We ran HSE on Ru2ZnGa4Ge [P42/m] and found that its unit cell volume is 278.7 Å³, its number of formula units Z is 2 and its volume per atom is 17.42 Å³.